DFT results

Within SevenNet-0 (machine-learned potential), iron platinum (FePt) (P4/nmm) (remark: doubtful: it relaxed to a cell whose proportions differ from the given one's by over 8%) is found to have a lowest q = 0 optical phonon frequency ν$_{opt}$ (minus sign if imaginary) of 45.28 1/cm. Within r2SCAN+U, by a search for non-collinear orders, Cu$_{2}$Co$_{5}$O$_{8}$ (P2/m) is found to have a M$_{tot}$ (noncollinear) of 0.00 μB per formula unit. Ba$_{3}$BiSb$_{2}$O$_{9}$ (P$\bar{3}$m1) was studied in r2SCAN, where its fraction of daylight transmitted by a 10-nm-thick film equals 85 %, its width of the hyperbolic frequency range equals 0.26 eV and its interband ε$_{2}$ averaged over 800–2500 nm equals 1.2. BaAgSeF (P4/nmm) was studied in r2SCAN + spin-orbit coupling, where its spin splitting ΔE$_{VB}$ equals 0.00 meV, its valence-band spin-splitting coefficient α equals 0.00 eV Å, its energy separation of the spin-split conduction bands equals 0.00 meV and its spin-splitting coefficient α$_{CB}$ equals 0.00 eV Å. Y$_{3}$Zn$_{2}$Si$_{3}$ (Cmcm) was studied in r2SCAN, where its 4d orbital population per Y atom (occupied states) equals 2.3, its band center ε_4d − E$_{F}$ of occupied Y states equals -2.12 eV, its 3d orbital population per Zn atom (occupied states) equals 9.9, its band center ε_3d − E$_{F}$ of occupied Zn states equals -7.82 eV, its 3p orbital population per Si atom (occupied states) equals 3.3 and its band center ε_3p − E$_{F}$ of occupied Si states equals -2.99 eV. orthorhombic caesium chlorochromate (CsCrO₃Cl) (Pnma, no. 62) was studied in r2SCAN+rVV10, where its computed band gap E$_{g}$ equals 3.08 eV. Within r2SCAN+rVV10 with HSE06 band edges, a cadmium-on-magnesium antisite defect in ordered Mg$_{0.2}$Cd$_{0.8}$Te (R3m) (under the most favorable growth conditions for the defect) is found to have an E$_{f}$(q = 0, E$_{F}$ = E$_{VBM}$) of 0.00 eV. C$_{18}$H$_{8}$N$_{5}$S$_{2}$ (P2$_{1}$/m) was studied in r2SCAN+rVV10, where its 3p orbital population per S atom (occupied states) equals 3.2 and its band center ε_3p − E$_{F}$ of occupied S states equals -5.60 eV.